DFT results

MS-PBEl predicts that AgBSnO4 (space group I-4) has a mean electron effective mass of 0.32 m_e.
r2SCAN meta-GGA predicts that tetragonal WMo3 (space group P4/mmm, tetragonal) has a bulk modulus of 285 GPa.